SrGd2O4 (#227), for T = 300 K
functional: r2SCAN
cutoff frequency for 50% of the phonon heat transport in 100 nm grains: 61 1/cm
cutoff frequency for 90% of the phonon heat transport in 100 nm grains: 158 1/cm

melt-quenched amorphous As8Te84Se8
functional: r2SCAN+rVV10
mass density ρm: 5.611 g/cm3
Young modulus: 19.423 GPa
average CN: 2.287
mean bond length: 2.785 Å
formation energy relative to the pure elements: 0.115 eV/atom

InCrF6 (R-3), at 300 K
functional: r2SCAN+U
median mean free path of heat carriers: 29 nm
median vg (heat carriers): 3.1 km s⁻¹
τ_median of heat-conducting phonons: 8.9 ps

YNiRhSi2 (#119)
functional: r2SCAN
computed band gap Eg: 0.00 eV

CuCr2O6 (#2)
functional: r2SCAN+U
absolute value of the nuclear quadrupole coupling constant of chromium: 22.6 MHz
highest nuclear quadrupole resonance frequency of chromium: 12.9 MHz

Sr2BiIrO6 (#148), (0001) face, a half layer of Bi termination above Sr
functional: r2SCAN
surface energy γ: 0.64 J/m²

NbMoAg2Al4 (#115)
functional: PBEsol
lowest ω_opt(Γ) (< 0 if imaginary): 85.15 1/cm
ab-plane electron-phonon resistivity at 300 K: 49.32 μΩ cm
phonon-induced electrical resistivity in the c direction at 300 K: 49.03 μΩ cm
electron-phonon mass enhancement parameter λ: 0.626
electron mean free path λ (300 K): 3.711 nm

La3TiSe6 (#36)
functional: r2SCAN+rVV10 shifted to the HSE06 gap
a-axis refractive index at 589 nm: 2.46
refractive index at 589 nm for light polarized along b: 2.41
refractive index n in the crystallographic c direction at λ = 589 nm: 2.39

RhIn3 (#136), CB electrons
functional: HSE06 with spin–orbit coupling
peak relaxation-time-normalized power factor at 300 K: 0.061 ×10¹⁰ W/(m K² s)
peak relaxation-time-normalized power factor at 600 K: 0.30 ×10¹⁰ W/(m K² s)
peak relaxation-time-normalized power factor at 900 K: 2.7 ×10¹⁰ W/(m K² s)

boron triiodide (BI3) (#176), under 2 GPa
functional: HSE06+D3
unit-cell edge length a: 6.748 Å
lattice constant c: 6.879 Å
mass per unit volume: 4.794 g/cm3
average distance from each atom to its closest neighbor: 2.101 Å
minimum distance from B to its nearest neighbors: 2.101 Å
first-shell B bond distance (max.): 2.101 Å
experiment: BI3 (P63/m) at ambient pressure: a = 6.991, c = 7.364 Å, density 3.96 g/cm³ (298 K)

Sc2AlGaW2O12 (#147)
functional: r2SCAN
directionally averaged hole effective mass (harmonic mean): 1.060 m_e
highest phonon frequency at q = 0 for the cell used in the calculation: 827.5 1/cm
ΔH_mix relative to ScAlWO6 (P-31c) and ScGaWO6 (P-31c): -0.714 meV/atom

Co2Cu5Ni5 (C2/m), on the lattice of Co2Pt5Ni5
functional: optPBE-vdW
net magnetic moment μ: 0.47 Bohr magnetons per atom

VMnCo2 (#123)
functional: r2SCAN
density of states at the Fermi level: 0.51 per eV per atom

Sr2GeO4 (Pna21)
functional: r2SCAN
rms atomic displacement of strontium per Cartesian direction at 298 K: 0.089 Å
rms atomic displacement of germanium per Cartesian direction at 298 K: 0.070 Å
rms atomic displacement of oxygen per Cartesian direction at 298 K: 0.104 Å

YSe3 (#5)
functional: r2SCAN
r2SCAN band gap before spin-orbit correction: 0.98 eV

Tl3Pu2ZrTe6 (C2/m)
functional: r2SCAN+rVV10
magnetisation μ0M: 0.32 T

C26H32Cd2N6O12 (#2)
functional: r2SCAN+rVV10
elastic constant C11: 19.5 GPa
elastic constant C12: 14.9 GPa
elastic constant C13: 8.8 GPa
elastic constant C22: 46.5 GPa
elastic constant C23: 17.5 GPa
elastic constant C33: 39.6 GPa

Ag2CdGeS4 (#33), (310) face
functional: r2SCAN
remark: perhaps lowered by a distortion
surface energy γ: 0.33 J/m²

TcAg8Ge7Si8P24 (#8)
functional: r2SCAN
net magnetic moment μ: 0.00 Bohr magnetons per atom

hafnium monosulfide (HfS) (#194)
functional: PET-OMat-S (machine-learned potential)
lowest ω_opt(Γ) (< 0 if imaginary): 112.6 1/cm

InAlS3 (P61)
functional: r2SCAN
computed band gap Eg: 2.89 eV

La3CuSiSe7 (#173)
functional: r2SCAN+rVV10
rms atomic displacement of lanthanum per Cartesian direction at 298 K: 0.090 Å
rms atomic displacement of copper per Cartesian direction at 298 K: 0.123 Å
rms atomic displacement of silicon per Cartesian direction at 298 K: 0.089 Å
rms atomic displacement of selenium per Cartesian direction at 298 K: 0.093 Å

Mn2PtS6 (C2/m), at 600 K
functional: r2SCAN+rVV10
a-axis phonon thermal conductivity κph: 7.3 W/m·K
lattice thermal conductivity along the b axis: 30 W/m·K
lattice thermal conductivity along the c axis: 5.5 W/m·K

K3NiO2 (#136), (100) face, d_slab = 12.0 Å
functional: HSE06
remark: doubtful
CBM depth below vacuum: 1.34 eV